First-principles data

Q: What does r2SCAN+rVV10 give for the Rb2BrCl5(11-26) surface (R-3m)?
A: The surface energy is 0.23 J/m².

Task: estimate the GAM result for the (100) surface of U2Pd2Sn (P4/mbm) (7.4 Å film) (remark: doubtful: it includes the strain energy of another functional's geometry).
Answer: surface energy 1.12 J/m²

Task: estimate the r²SCAN result for the (101) surface of Mg2SiO4 (I-42d).
Answer: surface energy 1.38 J/m²

Q: What does r²SCAN give for the ZrTiInN(0001) surface (P-3m1)?
A: The surface energy is 1.92 J/m².

Task: estimate the r²SCAN result for the (001) surface of Ca9Ge2S8 (P21/m).
Answer: surface energy 0.35 J/m²

Q: What does r²SCAN give for the ZrNi2RuBe2(201) surface (Cmmm) (spin polarisation off)?
A: The surface energy is 2.50 J/m².

Q: What does r²SCAN give for the (100) surface of K2PdSi5S12 (P4/nbm)?
A: The surface energy is 0.10 J/m².

Q: What does r²SCAN give for the Mn2Co5SiB2(100) surface (P4/mbm)?
A: The surface energy is 2.64 J/m².